| Crystal | Symmetry | Method | Volume of the unit cell [Å³] | Number of formula units Z | Volume per atom [Å³] |
|---|---|---|---|---|---|
| Na6Fe2O5 | Cm | MACE-MPA-0 (machine-learned potential) | 410.6 | 2 | 15.79 |